Simulation summary

With r2SCAN meta-GGA, we obtain for antiperovskite AgFe3N a partial DOS of Fe 3d states at EF per eV and Fe atom of 0.74, a partial DOS of Ag 4d states at EF per eV and Ag atom of 0.055 and a partial DOS of N 2p states at EF per eV and N atom of 0.054.
Calculations on Eu3Bi4S9 (Pnma) with r2SCAN+rVV10 yield a partial DOS of Eu 5d states at EF per eV and Eu atom of 0.025, a partial DOS of Eu 4f states at EF per eV and Eu atom of 3.10, a partial DOS of Bi 6s states at EF per eV and Bi atom of 0.002, a partial DOS of Bi 6p states at EF per eV and Bi atom of 0.045 and a partial DOS of S 3p states at EF per eV and S atom of 0.020.
With r2SCAN meta-GGA, we obtain for O18Pa5Sr5 (P-1) a partial DOS of Sr 4d states at EF per eV and Sr atom of 0.028, a partial DOS of Pa 6d states at EF per eV and Pa atom of 0.010, a partial DOS of Pa 5f states at EF per eV and Pa atom of 0.22 and a partial DOS of O 2p states at EF per eV and O atom of 0.35.
Calculations on Ga5GeRh6 (Cmmm) with r2SCAN meta-GGA yield a partial DOS of Rh 4d states at EF per eV and Rh atom of 0.44, a partial DOS of Ga 4s states at EF per eV and Ga atom of 0.085, a partial DOS of Ga 4p states at EF per eV and Ga atom of 0.14, a partial DOS of Ge 4s states at EF per eV and Ge atom of 0.15 and a partial DOS of Ge 4p states at EF per eV and Ge atom of 0.16.
With r2SCAN meta-GGA, we obtain for Au3BaGa (P4/nmm) a partial DOS of Ba 5d states at EF per eV and Ba atom of 0.27, a partial DOS of Au 5d states at EF per eV and Au atom of 0.048, a partial DOS of Ga 4s states at EF per eV and Ga atom of 0.045 and a partial DOS of Ga 4p states at EF per eV and Ga atom of 0.43.
Calculations on Pd4Sn3Sr4 (C2/c) with r2SCAN meta-GGA yield a partial DOS of Sr 4d states at EF per eV and Sr atom of 0.32, a partial DOS of Pd 4d states at EF per eV and Pd atom of 0.22, a partial DOS of Sn 5s states at EF per eV and Sn atom of 0.028 and a partial DOS of Sn 5p states at EF per eV and Sn atom of 0.64.
Calculations on silver tellurate (Pbam) with r2SCAN meta-GGA yield a partial DOS of Ag 4d states at EF per eV and Ag atom of 0.064, a partial DOS of Te 5s states at EF per eV and Te atom of 0.001, a partial DOS of Te 5p states at EF per eV and Te atom of 0.001 and a partial DOS of O 2p states at EF per eV and O atom of 0.028.
With r2SCAN meta-GGA, we obtain for B2Ir5Mg2P (P4/mbm) a partial DOS of Ir 5d states at EF per eV and Ir atom of 0.30, a partial DOS of B 2p states at EF per eV and B atom of 0.091 and a partial DOS of P 3p states at EF per eV and P atom of 0.27.
With r2SCAN meta-GGA, we obtain for Ca6Cu2Sn (Immm) a partial DOS of Ca 3d states at EF per eV and Ca atom of 0.42, a partial DOS of Cu 3d states at EF per eV and Cu atom of 0.042, a partial DOS of Sn 5s states at EF per eV and Sn atom of 0.012 and a partial DOS of Sn 5p states at EF per eV and Sn atom of 0.26.
With r2SCAN meta-GGA, we obtain for Al3PdSr (Pnma) a partial DOS of Sr 4d states at EF per eV and Sr atom of 0.39, a partial DOS of Pd 4d states at EF per eV and Pd atom of 0.14 and a partial DOS of Al 3p states at EF per eV and Al atom of 0.32.
Calculations on Ca2N4TaTi (P2/m) with r2SCAN meta-GGA yield a partial DOS of Ca 3d states at EF per eV and Ca atom of 0.15, a partial DOS of Ti 3d states at EF per eV and Ti atom of 0.70, a partial DOS of Ta 5d states at EF per eV and Ta atom of 0.45 and a partial DOS of N 2p states at EF per eV and N atom of 0.080.
With r2SCAN+rVV10, we obtain for Br6IrKNa (P312) a partial DOS of Ir 5d states at EF per eV and Ir atom of 2.28 and a partial DOS of Br 4p states at EF per eV and Br atom of 0.37.
Calculations on GaTi3VSe8 (R3m) with r2SCAN meta-GGA yield a partial DOS of Ga 4s states at EF per eV and Ga atom of 0.008, a partial DOS of Ga 4p states at EF per eV and Ga atom of 0.025, a partial DOS of Ti 3d states at EF per eV and Ti atom of 0.65, a partial DOS of V 3d states at EF per eV and V atom of 0.054 and a partial DOS of Se 4p states at EF per eV and Se atom of 0.042.
Calculations on Sb5Sc4Zr (Immm) with r2SCAN+rVV10 yield a partial DOS of Sc 3d states at EF per eV and Sc atom of 0.28, a partial DOS of Zr 4d states at EF per eV and Zr atom of 0.80, a partial DOS of Sb 5s states at EF per eV and Sb atom of 0.002 and a partial DOS of Sb 5p states at EF per eV and Sb atom of 0.093.
With r2SCAN meta-GGA, we obtain for Ga6Ni4Sr (P-6m2) a partial DOS of Sr 4d states at EF per eV and Sr atom of 0.25, a partial DOS of Ni 3d states at EF per eV and Ni atom of 0.42, a partial DOS of Ga 4s states at EF per eV and Ga atom of 0.047 and a partial DOS of Ga 4p states at EF per eV and Ga atom of 0.21.
Calculations on Al8Au4BaGe (P4mm) with r2SCAN meta-GGA yield a partial DOS of Ba 5d states at EF per eV and Ba atom of 0.42, a partial DOS of Au 5d states at EF per eV and Au atom of 0.054, a partial DOS of Al 3p states at EF per eV and Al atom of 0.25, a partial DOS of Ge 4s states at EF per eV and Ge atom of 0.022 and a partial DOS of Ge 4p states at EF per eV and Ge atom of 0.25.
With r2SCAN meta-GGA, we obtain for Y3Ni19B10 (C2/m) a partial DOS of Y 4d states at EF per eV and Y atom of 0.32, a partial DOS of Ni 3d states at EF per eV and Ni atom of 0.60 and a partial DOS of B 2p states at EF per eV and B atom of 0.28.
Calculations on Ti2V3W2 (R-3m) with r2SCAN meta-GGA yield a partial DOS of Ti 3d states at EF per eV and Ti atom of 1.00, a partial DOS of V 3d states at EF per eV and V atom of 0.85 and a partial DOS of W 5d states at EF per eV and W atom of 0.41.
Calculations on Co2RhV (P4/mmm) with r2SCAN meta-GGA yield a partial DOS of V 3d states at EF per eV and V atom of 0.38, a partial DOS of Co 3d states at EF per eV and Co atom of 0.76 and a partial DOS of Rh 4d states at EF per eV and Rh atom of 0.27.
With r2SCAN meta-GGA, we obtain for BaInMg4 (Cmcm) a partial DOS of Ba 5d states at EF per eV and Ba atom of 1.16, a partial DOS of In 5s states at EF per eV and In atom of 0.024 and a partial DOS of In 5p states at EF per eV and In atom of 0.65.
Calculations on YPd7Au4 (P-1) with r2SCAN meta-GGA yield a partial DOS of Y 4d states at EF per eV and Y atom of 0.16, a partial DOS of Pd 4d states at EF per eV and Pd atom of 0.26 and a partial DOS of Au 5d states at EF per eV and Au atom of 0.077.
With r2SCAN meta-GGA, we obtain for GeScTe (P4/nmm) a partial DOS of Sc 3d states at EF per eV and Sc atom of 0.57, a partial DOS of Ge 4s states at EF per eV and Ge atom of 0.043, a partial DOS of Ge 4p states at EF per eV and Ge atom of 0.47, a partial DOS of Te 5s states at EF per eV and Te atom of 0.008 and a partial DOS of Te 5p states at EF per eV and Te atom of 0.30.
Calculations on CuGa2NiRh4 (P4/mmm) with r2SCAN meta-GGA yield a partial DOS of Ni 3d states at EF per eV and Ni atom of 0.41, a partial DOS of Rh 4d states at EF per eV and Rh atom of 0.63, a partial DOS of Cu 3d states at EF per eV and Cu atom of 0.38, a partial DOS of Ga 4s states at EF per eV and Ga atom of 0.030 and a partial DOS of Ga 4p states at EF per eV and Ga atom of 0.10.
Calculations on HfZn6Zr5 (Cmmm) with r2SCAN meta-GGA yield a partial DOS of Hf 5d states at EF per eV and Hf atom of 0.23, a partial DOS of Zr 4d states at EF per eV and Zr atom of 0.25 and a partial DOS of Zn 3d states at EF per eV and Zn atom of 0.004.